Calculated properties

amorphous SnO2-In2O3-Ga2O3 (molar ratio 77.3:14.7:8) by r²SCAN with HSE06's shift (remark: a learned potential made the glass) → theoretical optical band gap (Tauc) 2.29 eV, n(633 nm) 2.070
trigonal LiPdAlF6 (P-31c) by r2SCAN → Bader partial charge averaged over Li sites 0.92 e, Bader partial charge averaged over Pd sites 1.40 e, Bader partial charge averaged over Al sites 2.64 e, Bader partial charge averaged over F sites -0.83 e
cubic yttrium oxide, Y-site Sr (Sr_Y), 8a site at (0, 0, 0) by HSE06 (remark: further charges may be stable) → zero-phonon line energy E_ZPL for capture of an electron by the defect with charge 0 5.00 eV, relaxation energy for electron capture in charge state 0 1.20 eV, mean phonon energy E_ph for capture of an electron by the 0 charge state 48 meV, lower-bound Huang-Rhys factor for capture of an electron by the defect with charge 0 24.8, classical nonradiative multiphonon (NMP) barrier for electron capture in charge state 0 3.01 eV, luminescence band maximum for radiative capture of an electron by the defect with charge 0 3.80 eV
hexagonal NbN (niobium nitride) (P-62m) by r2SCAN → Nb 4d PDOS at E_F (states/eV/Nb atom) 0.19, N 2p PDOS at E_F (states/eV/N atom) 0.027
monoclinic Mn(SCN)2·4H2O (P21/c) by r²SCAN+rVV10 shifted to the HSE06 gap → n (λ = 589 nm, E at 5° to c) 1.53, 589 nm index of refraction with vibration direction approximately normal to (100) 1.70, real part of the refractive index for E ∥ b at 589 nm 1.82
monoclinic CsTlZnBr4 (P21/m) by r²SCAN+rVV10 → E above hull 0.0 meV per atom, cohesive energy E_c 2.88 eV per atom, density 5.07 g/cm3, spin-orbit-corrected formation energy per atom -1.319 eV per atom
KEr2CuSe4 (Cmcm) by r²SCAN shifted to the HSE06 gap (remark: 4f levels left out) → theoretical absorption threshold measured from the band-gap energy 0.49 eV, threshold energy for direct absorption of 10 per micrometer 3.50 eV, direct optical absorption coefficient α at λ = 589 nm 0.14 per μm, η_max of an ideal 0.5 μm thick solar cell (direct transitions only) 11.2 %
hexagonal BaPt2Ge (P63/mmc) by SevenNet-l3i5 (machine-learned potential) → volume per atom 24.5 Å3/atom